First-principles data

Q: What does r2SCAN+rVV10 give for cubic Rb2AgErCl6(111) surface (Fm-3m)?
A: The surface energy σ is 0.3 J/m².

Q: What does r2SCAN+rVV10 give for orthorhombic sodium tetrachlorogallate (P212121)?
A: The single-crystal elastic constant C11 is 31.8 GPa, the single-crystal elastic constant C12 is 11.5 GPa, the single-crystal elastic constant C13 is 11.4 GPa, the single-crystal elastic constant C22 is 29.1 GPa, the single-crystal elastic constant C23 is 10.1 GPa and the single-crystal elastic constant C33 is 24.3 GPa.

Task: estimate the r²SCAN result for cubic Li2Rh (Fm-3m).
Answer: average volume per atom 16 Å3/atom

Task: estimate the r²SCAN result for La2Pd5Si3 (Cmc21).
Answer: formation enthalpy -0.8 eV atom⁻¹

Task: estimate the SCAN+rVV10 result for YSbO3 (R3m).
Answer: formation enthalpy -2.7 eV atom⁻¹

Task: estimate the r2SCAN with HSE06 band edges result for a chlorine-on-sulfur substitution in orthorhombic strontium thioaluminate (Fddd) (site 32h at 0.0 0.25 0.67).
Answer: zero-phonon line for hole capture in charge state -1 3.60 eV, Franck–Condon shift for hole capture at charge -1 2.11 eV, photoluminescence peak energy for radiative recombination of a valence-band hole with the defect in charge state -1 1.49 eV and PL FWHM (300 K, hole capture, initial charge -1) 0.81 eV

Task: estimate the r²SCAN result for triclinic Ti2Nb3C (P-1).
Answer: formation enthalpy -0.3 eV atom⁻¹

Q: What does r2SCAN+U+rVV10 give for rhombohedral NiCo3O8 (R-3m) (at 300 K)?
A: The median group velocity of heat-carrying phonons along the direction of lowest thermal conductivity is 1.5 km/s and the median lifetime of phonons carrying heat along the worst-conducting direction is 37 ps.

Task: estimate the r²SCAN result for the 193Ir Mössbauer spectrum of VW5Ir6 (Immm).
Answer: average isomer shift relative to Ir metal 0.86 mm/s

Q: What does r2SCAN+rVV10 give for CaF2 (110) (Fm-3m) with a NbIr3 (110) (Pm-3m) overlayer (remark: this method failed a lab check: work of separation)?
A: The ideal work of separation (W_sep) is 1.40 J/m².

Task: estimate the r²SCAN result for rhombohedral CdHfF6 (R-3) (remark: doubtful: it relaxed to a cell whose proportions differ from the given one's by over 8%).
Answer: formation enthalpy -3.5 eV atom⁻¹

Task: estimate the r2SCAN shifted to the HSE06 gap result for LaCeO2Se (P3m1).
Answer: long-wavelength refractive index 2.17, electronic contribution to the dielectric constant 4.69, optical constant n at 589 nm 2.26, long-wavelength Δn 0.024, birefringence at 589 nm 0.001 and photon energy at which the direct absorption coefficient reaches 1 μm⁻¹ 2.73 eV